DFT results

Crystal; Space group; System; Theory; Remark; Result
SrMn(BO3)2; R-3; at 300 K; r²SCAN+U; -; "κ_L,a 11 W/m-K; κ_ph ∥ b 11 W/m-K; phonon thermal conductivity parallel to c 5.9 W/m-K"
cubic Ti8CN7; No. 225; absolute temperature 600 K; DFT-r2SCAN; "metallic, and in good metals electrons carry most of the heat; by r2SCAN, their part is 35 W/(m K) at 300 K; the lattice part leaves out scattering by electrons, so may be too high"; "lattice component of thermal conductivity (κ_l) 19 W/m-K; lattice thermal conductivity without isotope scattering 20 W/m-K; κ_lat (grain size 100 nm) 11 W/m-K; lattice heat diffusivity 4.8 mm²/s; constant-volume volumetric heat capacity ρc_v 3.97 MJ/(m³ K); heat-capacity-weighted phonon–phonon linewidth in per cent of frequency 2.5"
orthorhombic Ni4B3; -; absolute temperature 300 K; DFT-r2SCAN; "metallic, and in good metals electrons carry most of the heat; the lattice part leaves out scattering by electrons, so may be too high"; "lattice component of thermal conductivity (κ_l) 8.2 W/m-K; lattice thermal conductivity without isotope scattering 8.5 W/m-K; κ_lat (grain size 100 nm) 5.6 W/m-K; lattice heat diffusivity 2.1 mm²/s; constant-volume volumetric heat capacity ρc_v 3.91 MJ/(m³ K); heat-capacity-weighted phonon–phonon linewidth in per cent of frequency 1.5"
tetragonal LuOBr (lutetium oxybromide); No. 129; absolute temperature 600 K; r²SCAN+rVV10; -; "lattice component of thermal conductivity (κ_l) 2.7 W/m-K; lattice thermal conductivity without isotope scattering 2.7 W/m-K; κ_lat (grain size 100 nm) 2.4 W/m-K; lattice heat diffusivity 1.3 mm²/s; constant-volume volumetric heat capacity ρc_v 2.05 MJ/(m³ K); heat-capacity-weighted phonon–phonon linewidth in per cent of frequency 4.2"
trigonal Ca3Mg2Cu2P4; No. 164; absolute temperature 600 K; DFT-r2SCAN; -; "κ_L,a 3.1 W/m-K; κ_ph ∥ b 3.1 W/m-K; phonon thermal conductivity parallel to c 1.9 W/m-K"
orthorhombic CaB4S7; No. 31; absolute temperature 300 K; DFT-r2SCAN; -; "lattice component of thermal conductivity (κ_l) 2.7 W/m-K; lattice thermal conductivity without isotope scattering 2.8 W/m-K; κ_lat (grain size 100 nm) 2.3 W/m-K; lattice heat diffusivity 1.4 mm²/s; constant-volume volumetric heat capacity ρc_v 1.93 MJ/(m³ K); heat-capacity-weighted phonon–phonon linewidth in per cent of frequency 2.5"
CoSi3P3; P21; at 600 K; DFT-r2SCAN; -; "κ_L,a 15 W/m-K; κ_ph ∥ b 15 W/m-K; phonon thermal conductivity parallel to c 13 W/m-K"
triclinic YBO3 (yttrium borate); No. 2; absolute temperature 600 K; DFT-r2SCAN; -; "κ_L,a 2.2 W/m-K; κ_ph ∥ b 2.3 W/m-K; phonon thermal conductivity parallel to c 2.1 W/m-K"